Simulation summary

Within HSE06, YZrB4 [#191] is found to have a lowest optical phonon frequency at Γ (imaginary shown as negative) of 198.8 cm^-1. Within LDA, CdSnS2 [Amm2] is found to have a lowest optical phonon frequency at Γ (imaginary shown as negative) of 42.50 cm^-1. cubic manganese hexafluorozirconate (-1% equibiaxial strain in (001)) was studied in PBEsol, where its lowest optical phonon frequency at Γ (imaginary shown as negative) equals -51.30 cm^-1. Within SevenNet-0 (machine-learned potential), Na2Cu2ZrSe4 [#12] is found to have a lowest optical phonon frequency at Γ (imaginary shown as negative) of 42.17 cm^-1. TaNiGa [#216] was studied in PBEsol, where its lowest optical phonon frequency at Γ (imaginary shown as negative) equals 203.9 cm^-1. Within PET-OMat-S (machine-learned potential), VAu [#123] (remark: not the ground state) is found to have a lowest optical phonon frequency at Γ (imaginary shown as negative) of 141.3 cm^-1. Within rVV10, C6H4BCl3N2Se [C2/m] (at 1.5 GPa) is found to have a lowest optical phonon frequency at Γ (imaginary shown as negative) of 63.28 cm^-1. 4Hb-tantalum(IV) sulfide was studied in rVV10, where its lowest optical phonon frequency at Γ (imaginary shown as negative) equals 18.70 cm^-1. Within PBEsol, Zn2PS4 [#121] is found to have a lowest optical phonon frequency at Γ (imaginary shown as negative) of -182.2 cm^-1. Within PET-OMat-S (machine-learned potential), Zr3PdZn2 [#123] is found to have a lowest optical phonon frequency at Γ (imaginary shown as negative) of 78.07 cm^-1. Within r2SCAN, In5P2Sb3 [Imm2] is found to have a lowest optical phonon frequency at Γ (imaginary shown as negative) of 38.89 cm^-1, a Tr(κ_L)/3 at 300 K of 11.32 W/m-K and a mean κ_lat of the monoisotopic crystal at T = 300 K of 11.36 W/m-K. CuSc3N2S2 [#115] was studied in r2SCAN (remark: doubtful), where its lowest optical phonon frequency at Γ (imaginary shown as negative) equals 64.08 cm^-1. ZrSn2 [I4/mcm] was studied in r2SCAN, where its lowest optical phonon frequency at Γ (imaginary shown as negative) equals 47.92 cm^-1. Within r2SCAN, RbScIn2I6 [R3] (on the lattice of RbYIn2I6) is found to have a lowest optical phonon frequency at Γ (imaginary shown as negative) of 23.80 cm^-1, an average high-frequency dielectric constant of 4.190 and a zero-frequency electronic refractive index (directional average) of 2.047. Within r2SCAN, Mg5S4Te [#119] (+2.25% equibiaxial strain in (001)) is found to have a lowest optical phonon frequency at Γ (imaginary shown as negative) of 57.59 cm^-1. Cd2Fe3Si [R-3m] (+2.4% biaxial strain in the (0001) plane) was studied in r2SCAN, where its lowest optical phonon frequency at Γ (imaginary shown as negative) equals 99.98 cm^-1. BaInGeH [P3m1] (on the lattice of SrInGeH) was studied in SevenNet-0 (machine-learned potential), where its lowest optical phonon frequency at Γ (imaginary shown as negative) equals 65.66 cm^-1. MgScYAl [#216] was studied in LDA, where its lowest optical phonon frequency at Γ (imaginary shown as negative) equals 189.4 cm^-1. Fe2NiB3 [#155] was studied in PBEsol, where its lowest optical phonon frequency at Γ (imaginary shown as negative) equals 201.5 cm^-1. Within PET-OMat-S (machine-learned potential), ZrCoAs [#216] (+2.4% equibiaxial strain in (001)) is found to have a lowest optical phonon frequency at Γ (imaginary shown as negative) of 187.2 cm^-1, a Tr(κ_L)/3 at 300 K of 15.58 W/m-K, a κ_lat ⊥ c at 300 K of 14.83 W/m-K, a lattice thermal conductivity κ_L along c at 300 K of 17.08 W/m-K and a mean κ_lat of the monoisotopic crystal at T = 300 K of 16.07 W/m-K. Ag2CaSnCl6 [#146] was studied in PBEsol, where its lowest optical phonon frequency at Γ (imaginary shown as negative) equals 43.46 cm^-1, its average high-frequency dielectric constant equals 4.189, its zero-frequency electronic refractive index (directional average) equals 2.047 and its linear birefringence (e-ray index minus o-ray index) equals -0.022. Within HSE06, TiCuAl2 [#123] (keeping the ScCuAl2 lattice) is found to have a lowest optical phonon frequency at Γ (imaginary shown as negative) of 110.6 cm^-1. Within PET-OMat-S (machine-learned potential), HfRhAu2 [#123] is found to have a lowest optical phonon frequency at Γ (imaginary shown as negative) of 67.17 cm^-1. InAl3N4 [#160] was studied in PBEsol, where its lowest optical phonon frequency at Γ (imaginary shown as negative) equals 89.57 cm^-1.